Simulation summary

## Cl7 Cs3 Sb1 in P4/mbm
r²SCAN+rVV10 results
electrons per atom (filled shells, Cs 5p): 6.0
band centre from the valence band top (filled shells, Cs 5p): -7.32 eV
electrons per atom (filled shells, Sb 5s): 1.7
band centre from the valence band top (filled shells, Sb 5s): -9.00 eV
electrons per atom (filled shells, Sb 5p): 2.1
electrons per atom (filled shells, Cl 3p): 5.5

## CeSc2Br6 in C2/m
r²SCAN+rVV10 results
field gradient Vzz (Sc): 1.05 ×10²¹ V/m²
field gradient's asymmetry (Sc): 0.96
quadrupole coupling size (Sc): 5.56 MHz
highest NQR line (Sc): 1.07 MHz

## K2LiScP2 (potassium lithium scandium phosphide) in Ibam
r²SCAN+rVV10 results
electrons per atom (filled shells, K 3p): 6.0
band centre from the valence band top (filled shells, K 3p): -14.46 eV
electrons per atom (filled shells, Sc 3d): 1.7
electrons per atom (filled shells, P 3p): 4.5
band centre from the valence band top (filled shells, P 3p): -1.37 eV

## La11Cr4HfN20 (lanthanum chromium hafnium nitride) in P4
r²SCAN results
remark: the magnetic order is undecided
largest atomic moment: 0.20 μB
magnetisation: 0.02 T
size of the spin polarisation at Fermi level: 73 %
lead of parallel spins over the best other order: 1 meV per magnetic atom

## LiFeO2 (lithium iron oxide) in P2/c
GGA-PBEsol results
volume: 8.7 Å³/atom

## CaBi2NpO8 in Cmmm
r²SCAN results
electrons per atom (filled shells, Bi 6s): 1.5
band centre from the Fermi level (filled shells, Bi 6s): -9.03 eV
electrons per atom (filled shells, Bi 6p): 1.1
band centre from the Fermi level (filled shells, Bi 6p): -4.90 eV
electrons per atom (filled shells, Np 6d): 1.6
band centre from the Fermi level (filled shells, Np 6d): -4.36 eV

## Cs2AgLuBr6 (cesium silver lutetium bromide) in Fm-3m
r²SCAN+rVV10 results
nearest neighbours (Lu–Br): 2.72 Å
nearest neighbours (Ag–Br): 2.81 Å
nearest neighbours (Cs–Br): 3.91 Å

## BeGeN2 in I-42d, (110) surface, 8.9 Å film
PET-OMAD-S (machine-learned potential) results
surface energy: 2.21 J/m2

## Al1 In1 P1 Sb1 in Pmm2, at 2 GPa
r²SCAN results
calculated band gap: 0.67 eV

## Bi1 La4 Mg4 O2 P3 in Amm2
HSE results
density of states within about 0.4 eV of the Fermi level: 0.371 states/eV per atom

## fluorite-type PtGa2, +2% axial strain in the [001] direction
rVV10 results
density of states within about 0.2 eV of the Fermi level: 0.466 states/eV per atom
mean Fermi velocity: 8.687 10⁵ m/s
energy relative to the unstrained cell: 0.555 meV/atom
uniaxial stress, positive in tension: 0.504 GPa

## YLuCr2O8 in I-4m2, spins ferromagnetic
OFR2 results
density of states within about 0.4 eV of the Fermi level: 0.386 states/eV per atom
spin polarisation near the Fermi level: 98.76 %
largest spin moment on one atom: 0.937 μB

## beta-NaHSO4, hole transport
HSE06 + SOC results
remark: The holes are so heavy that they may hop rather than move in bands, which the calculation assumes
Seebeck coefficient at 300 K (doping 1e+18 per cm³): 804 μV/K
Seebeck coefficient at 300 K (doping 1e+19 per cm³): 606 μV/K
Seebeck coefficient at 300 K (doping 1e+20 per cm³): 407 μV/K
Seebeck coefficient at 300 K (doping 1e+21 per cm³): 204 μV/K

## Zr4N in Pm-3m
r²SCAN results
colour CIELAB (L*): 78
colour CIELAB (a*): 2
colour CIELAB (b*): 1
colour CIELAB (C*): 2

## YRhC2 (yttrium rhodium carbide) in Amm2, -2% axial strain in the [010] direction
r²SCAN results
density of states within about 0.2 eV of the Fermi level: 0.178 states/eV per atom
energy relative to the unstrained cell: 3.619 meV/atom
uniaxial stress, positive in tension: -4.325 GPa

## In1 S1 Sb3 Se2 Te3 in Cm
optB88-vdW results
electron effective mass: 0.20 m_e

## Ag3MnF6 (silver manganese fluoride) in P21/c
r²SCAN+U results
elastic constant (C46): -2.4 GPa

## MgMn2Au4Al in P4/mmm
r²SCAN + SOC results
magnetic anisotropy constant: -2.75 MJ/m³

## orthorhombic SiP, H at an interstitial site (H_i)
r²SCAN+rVV10 with HSE06 band edges results
transition level above valence band (+1/-1): 1.29 eV
transition level below conduction band (+1/-1): 0.58 eV

## corundum Al2O3, interstitial Fe diffusion, charge state +2
RPA+ on HSE06's orbitals results
remark: At the highest saddle the closed shell isn't the lowest electronic state; If the spin changes on the way, to 4 unpaired electrons, the barrier in r2SCAN could be as low as 3.06 eV; If the spin changes on the way, to 4 unpaired electrons, the barrier in HSE06 could be as low as 2.54 eV; If the spin changes on the way, to 2 unpaired electrons, the barrier in r2SCAN in the smaller cell could be as low as 3.61 eV; The program warned of excitonic_instability; this method missed its lab check
migration barrier (along [0 0 1]): 4.63 eV

## ZnFeAlO4 in Imma
r²SCAN+U results
mean on site force constant (Zn): 173 N/m
mean on site force constant (Fe): 287 N/m
mean on site force constant (Al): 291 N/m
mean on site force constant (O): 237 N/m

## Mn-Co-In compound MnCo4In3 in R-3m, (0001) in-plane biaxial strain of +1%
GGA-PBEsol results
magnetic moment: 0.68 μB/atom

## Al4 As3 B1 Sb2 in Cm
GGA-PBEsol results
volume: 23.1 Å³/atom

## CuAlSnSe4 (copper aluminum tin selenide) in I-4
r²SCAN+rVV10 and r²SCAN results
electron Frohlich coupling: 0.246
electron polaron binding: 7.3 meV
electron polaron mass: 0.18 m_e
hole Frohlich coupling: 0.487
hole polaron binding: 15 meV
mean longitudinal polar phonon: 30 meV